formula & theory & remark & Born effective charge averaged over Al atoms [e] & Born effective charge averaged over Mg atoms [e] & Born effective charge averaged over O atoms [e] & Born effective charge averaged over Si atoms [e] \\
\hline
amorphous (SiO$_2$)$_{0.506}$(Al$_2$O$_3$)$_{0.205}$(MgO)$_{0.289}$ & r²SCAN+rVV10 & a learned potential made the glass & 2.70 & 2.06 & -1.70 & 3.09 \\